Computed values

1. hexagonal ZnPdLu (space group P-62m): r²SCAN principal component of the electric field gradient at the lutetium site 3.05 ×10²¹ V/m², EFG asymmetry (Lu) 0.37, Lu quadrupolar coupling constant CQ (absolute value) 257 MHz, highest nuclear quadrupole resonance frequency of lutetium 54.4 MHz, principal component of the electric field gradient at the zinc site -0.94 ×10²¹ V/m², EFG asymmetry (Zn) 0.89